DFT results

| crystal | space group | case | expt. | theory | remark | result |
|---|---|---|---|---|---|---|
| Cr2MnZnF8 | C2/m | - | - | r²SCAN | not the ground state; doubtful | hole mass (harmonic mean over directions) 6.630 m_e |
| Pd6AuZn2 | P42/mnm | - | - | r²SCAN | - | absorption of a small sphere in water (400 to 700 nm) 18 μm²/μm³; absorption of a small sphere in water (700 to 1350 nm) 4.2 μm²/μm³ |
| CmTeCl | P4/nmm | at 300 K | - | r2SCAN+rVV10 | - | cubic forces at classical thermal displacements percent of harmonic 16; four phonon percent of heat carrying phonons scattering 7; tunnelling percent of conductivity 4 |
| Cu2HfSe3 | C2/m | temperature: 900, bands: hse06, carriers: holes, doping: 19 | - | perturbation theory (r2SCAN) | - | electronic permittivity, as AMSET was given it 9.6 |
| Zr2FePtBi2 | I-42d | - | - | r²SCAN | - | gap slope with pressure 58.3 meV/GPa; calculated gap slope with log volume -7.61 eV; calculated least direct gap slope with log volume -8.07 eV; hydrostatic bulk modulus 130 GPa |
| Ni2CuAl2 | R3m | neutral copper vacancy, 35-atom cell, from the pure elements | - | PBEsol | - | formation energy 1.37 eV |
| CaTh3N4 | Pm-3m | - | - | r²SCAN | - | volume 16.8 Å³ per atom |
| TlAlO2 | Ima2 | - | - | MACE-MPA-0 (machine-learned potential) | without LO-TO splitting | highest zone-center phonon frequency 802 cm⁻¹ |
| Ce2O3 | P-3m1 | - | a = 3.889, c = 6.054 Å (hexagonal, precipitate in Ti alloy) | LAK | - | lattice constant a 3.900 Å; lattice constant c 6.201 Å |
| α-calcium tetrahydroborate | Fddd | - | - | r²SCAN | - | formation energy -0.41 eV per atom |
| Bi12GeO20 | I23 | Pb on Bi's site | - | r2SCAN with HSE06 band edges | further charges may be stable | emission width at 300 K (electron capture at charge 0) 0.54 eV |
| Nb2Ta | C2/m | - | - | optB88-vdW | - | density of states within about 0.4 eV of the Fermi level 1.369 states/eV per atom |
| Ag2Te3 | Fdd2 | - | - | r2SCAN+rVV10 | - | states at Fermi level with spin-orbit coupling 0.36 per eV per atom |
| Cs4Fe2Mo2O11 | P21/m | - | - | r²SCAN | - | density 3.70 g/cm³; energy above competing phases 86 meV/atom; cohesive energy 4.92 eV/atom |
| In3AlP2As2 | P3m1 | -3% uniaxial strain along [1-100] | - | HSE06 | - | lowest optical phonon at the zone centre (negative if imaginary) 39.03 cm⁻¹ |
| YZn(100) [Pm-3m]/CaGeN2(100) [I-42d] interface, coincidence cell 2 | - | - | - | r2SCAN+rVV10 with HSE06 band edges | this method failed a lab check: a barrier's change between two metals on one substrate | electron barrier 1.69 eV; hole barrier 2.32 eV |